Simulation summary

Crystal	Symmetry	Case	Theory	Remark	Result
Sc5Mg2Pt2In	P4/mbm	-	r2SCAN meta-GGA	-	imaginary part of the interband dielectric function at 0.5 eV 84; imaginary part of the interband dielectric function at 0.75 eV 37; imaginary part of the interband dielectric function at 1 eV 31; imaginary part of the interband dielectric function at 1.25 eV 21; imaginary part of the interband dielectric function at 1.5 eV 15; imaginary part of the interband dielectric function at 2 eV 15
Y₂Pt₄GaAl₃	No. 115	-	r2SCAN meta-GGA	-	average net Bader charge per Y atom 1.83 e; average net Bader charge per Pt atom -2.41 e; average net Bader charge per Ga atom 0.33 e; average net Bader charge per Al atom 1.89 e
K₂HgCl₄·H₂O	No. 55	(0 0 1) slab, top layer K₂Cl₂, then 2 H, from the bulk band edges	HSE06 hybrid DFT	-	CBM depth below vacuum 2.46 eV
CaBi₂Se₄	No. 166	-	r2SCAN+SOC	The undoped crystal's own electrons and holes change the coefficient by 10 μV/K or more up to 10¹⁸ per cm³ at 600 K and up to 10¹⁹ at 900 K, and the second set's often at heavier doping and lower temperature too. Those values, of which some even have their sign reversed, hang on the gap, and on giving electrons and holes the same relaxation time. r2SCAN usually makes a gap too narrow. HSE06 gives these bands a gap of 0.58 eV	undoped conductivity σ along lattice vector a divided by scattering time τ at 300 K 0.00045 ×10¹⁸ per Ω m s; undoped conductivity σ along lattice vector a divided by scattering time τ at 600 K 0.064 ×10¹⁸ per Ω m s; undoped conductivity σ along lattice vector a divided by scattering time τ at 900 K 0.41 ×10¹⁸ per Ω m s; intrinsic electrical conductivity in the c direction divided by the relaxation time at 300 K 0.00012 ×10¹⁸ per Ω m s; intrinsic electrical conductivity in the c direction divided by the relaxation time at 600 K 0.013 ×10¹⁸ per Ω m s; intrinsic electrical conductivity in the c direction divided by the relaxation time at 900 K 0.064 ×10¹⁸ per Ω m s
Ca₃Pd₄Sn₇	No. 12	-	r2SCAN meta-GGA	-	minimum Pd–Sn interatomic distance 2.67 Å; minimum Ca–Pd interatomic distance 3.23 Å; minimum Ca–Sn interatomic distance 3.25 Å
BaSrCeO₄	No. 62	-	r2SCANh	-	average volume per atom 17.2 Å³ per atom
Sm₆WMo₅O₁₈	No. 4	-	r2SCAN+U	-	heat of formation -2.91 eV/atom
RuMo₂Se₄	No. 2	hole transport	r2SCAN+SOC	The undoped crystal's own electrons and holes change the coefficient by 10 μV/K or more up to 10¹⁸ per cm³ at 600 K and up to 10¹⁹ at 900 K, and the second set's often at heavier doping and lower temperature too. Those values, of which some even have their sign reversed, hang on the gap, and on giving electrons and holes the same relaxation time. r2SCAN usually makes a gap too narrow. HSE06 gives these bands a gap of 0.85 eV	Seebeck coefficient S at T = 900 K and doping concentration 1e+18 cm⁻³ -2 μV/K; Seebeck coefficient S at T = 900 K and doping concentration 1e+19 cm⁻³ 204 μV/K; Seebeck coefficient S at T = 900 K and doping concentration 1e+20 cm⁻³ 284 μV/K; Seebeck coefficient S at T = 900 K and doping concentration 1e+21 cm⁻³ 133 μV/K
Y2GeTe4	R-3m	-	r2SCAN+rVV10	-	heat of formation -1.13 eV/atom
In3GaN4	Cm	-	r2SCAN meta-GGA	-	B_0 150 GPa
Y₂Pd₂O₇	No. 227	-	r2SCAN shifted to the HSE06 gap	-	direct-transition absorption onset at α = 10 × 10⁴ cm⁻¹ 3.37 eV; direct contribution to the absorption coefficient at 589 nm 0.00 per μm; maximum theoretical PV efficiency for a 0.5-micrometer-thick absorber (direct absorption only) 3.0 %
scheelite-type scandium vanadate	No. 88	neutral v_O, O-rich	r2SCAN meta-GGA	-	formation energy 4.28 eV